Simulation summary

compound	space group	functional	unit-cell volume (3 atoms) [Å³]	volume per atom [Å³]
silicon diselenide (SiSe2)	P-3m1	r2SCAN+D4	65.11	21.70